DFT results

compound & symmetry & system & theory & remark & result & experiment \\
\hline
Au5MgZn2 & Fmm2 & - & r²SCAN & - & plasma frequency 7.42 eV; rms Fermi velocity 11.1 ×10⁵ m/s; resistivity times mean free path 10.5 ×10⁻¹⁶ Ω m²; lowest plasma frequency 7.17 eV; highest plasma frequency 7.86 eV; resistivity times mean free path along best axis 9.81 ×10⁻¹⁶ Ω m² & - \\
BaSr2Ag6 & P6/mmm & - & r²SCAN & - & mean Bader basin volume (Ba) 27.5 Å³; mean Bader basin volume (Sr) 21.2 Å³; mean Bader basin volume (Ag) 29.8 Å³ & - \\
CGd2Ge2Sc2 & I4/mmm & - & r²SCAN & - & mean Bader charge (Gd) 1.57 e; mean Bader charge (Sc) 1.60 e; mean Bader charge (Ge) -2.08 e; mean Bader charge (C) -2.17 e & - \\
ZrRu2 in contact with AlN(000-1) & - & - & r²SCAN with HSE06 band edges & this method failed its lab check & electron barrier 1.21 eV; hole barrier 4.39 eV & - \\
Co2Ti6Zn & Immm & - & r²SCAN & - & electrons per atom (filled shells, Ti 3d) 2.9; band centre from the Fermi level (filled shells, Ti 3d) -1.59 eV; electrons per atom (filled shells, Co 3d) 7.9; band centre from the Fermi level (filled shells, Co 3d) -2.31 eV; electrons per atom (filled shells, Zn 3d) 9.9; band centre from the Fermi level (filled shells, Zn 3d) -7.20 eV & - \\
B2Co6Sn5 & P-62m & - & r²SCAN & - & nearest neighbours (Co–B) 2.00 Å; nearest neighbours (Sn–B) 2.57 Å; nearest neighbours (Co–Sn) 2.58 Å & - \\
Sr2OsN4 & P21/m & 189Os Mössbauer spectrum & r²SCAN & - & isomer shift against a source of ¹⁸⁹Ir (Os) -3.70 mm/s & - \\
ReNiSn & P-43m & at 10 GPa & PBEsol & - & volume 15.7 Å³ per atom & - \\
Al2HfRh & Cmcm & - & r²SCAN & - & mean Bader charge (Hf) 1.53 e; mean Bader charge (Rh) -3.72 e; mean Bader charge (Al) 1.10 e & - \\
PuBr3·6H2O & P2/c & - & r²SCAN+rVV10 & - & mean Bader basin volume (Pu) 18.4 Å³; mean Bader basin volume (O) 17.6 Å³; mean Bader basin volume (H) 2.2 Å³; mean Bader basin volume (Br) 40.0 Å³ & - \\
InMgO4V & P4122 & - & r²SCAN+U & - & largest spin moment within a sphere 1.53 μB; mean spin splitting in the top 1 eV of filled states 0.041 eV; mean spin splitting in the bottom 1 eV of empty states 0.035 eV; best other order less best altermagnet 0.2 meV per magnetic atom & - \\
LaAgOTe & P4/nmm & interstitial H, in the growth that favours it most & r²SCAN with HSE06 band edges & further charges may be stable & formation energy with Fermi level at valence band top (charge +1) 1.04 eV; formation energy with Fermi level at valence band top (charge -1) 3.12 eV & - \\
Co2Mn5O21Sr9 & C2/c & - & r²SCAN+U & - & bulk modulus 113 GPa & - \\
ZnGaAsS & R3m & interstitial H & r²SCAN with HSE06 band edges & - & transition level above valence band (+1/-1) 1.12 eV; transition level below conduction band (+1/-1) 0.80 eV & - \\
N4Sc5 & R-3m & - & r²SCAN & - & elastic constant (C11) 352 GPa; elastic constant (C12) 83.9 GPa; elastic constant (C13) 58.6 GPa; elastic constant (C33) 291 GPa; elastic constant (C14) -14.2 GPa & - \\
Mg2O4Si & P-3m1 & - & HSE12s & - & onset of strong absorption (10 per μm) 8.104 eV; reflectance at 589 nm 5.182 %; refractive index at 589 nm 1.589; extinction coefficient at 589 nm 0.000; refractive index at 193 nm 1.722; extinction coefficient at 193 nm 0.000 & Mg2O4Si (olivine): refractive index = 1.651 (at 589 nm, mean index) \\
Nb7Cr & I4/mmm & - & PBEsol & - & volume 16.7 Å³ per atom & - \\
clinopyroxene CaCoGe2O6 & - & - & r²SCAN+U & - & rms displacement along one axis at 0 K (Ca) 0.048 Å; rms displacement along one axis at 0 K (Co) 0.041 Å; rms displacement along one axis at 0 K (Ge) 0.035 Å; rms displacement along one axis at 0 K (O) 0.057 Å & - \\
double perovskite Ba2YSbO6 & Fm-3m & electrons & r²SCAN + spin-orbit coupling & - & highest power factor over relaxation time (300 K) 8.8 ×10¹⁰ W/(m K² s); highest power factor over relaxation time (600 K) 28 ×10¹⁰ W/(m K² s); highest power factor over relaxation time (900 K) 50 ×10¹⁰ W/(m K² s) & - \\
MoO5V & P4/n & on the r2SCAN+U+rVV10 structure & LC-ωPBE & - & calculated band gap 8.87 eV & optical gap = 0.9 eV (direct allowed plot, lower of two edges, photoacoustic spectroscopy) \\
BBa2FN2 & Pnma & hole transport & HSE06 + spin-orbit coupling & - & Seebeck coefficient at 900 K (doping 1e+18 per cm³) 771 μV/K; Seebeck coefficient at 900 K (doping 1e+19 per cm³) 572 μV/K; Seebeck coefficient at 900 K (doping 1e+20 per cm³) 376 μV/K; Seebeck coefficient at 900 K (doping 1e+21 per cm³) 188 μV/K & - \\
YCrB4 & Pbam & - & revTPSS & - & formation energy -0.73 eV per atom & - \\
ordered InBr0.8Cl0.2 & R-3m & - & r²SCAN+rVV10 shifted to the HSE06 gap & - & calculated onset above band gap 0.08 eV; onset of direct absorption at 10 per μm 2.64 eV; direct absorption at 589 nm 5.6 per μm; efficiency of an ideal solar cell 0.5 μm thick by direct absorption 28.2 % & - \\
In2TeO6 & P321 & Cr on In's site, site 3f at 0.71 0 0.5 & DD-RSH-CAM & further charges may be stable & transition level below conduction band (+2/+1) 3.74 eV; transition level above valence band (+1/0) 1.33 eV; transition level below conduction band (+1/0) 3.10 eV & - \\